DFT results

compound; space group; theory; result
antifluorite Li2S; Fm-3m; r2SCANh; calculated band gap 4.44 eV
Li3Ga2; R-3m; DFT-PBEsol; formation energy -0.34 eV per atom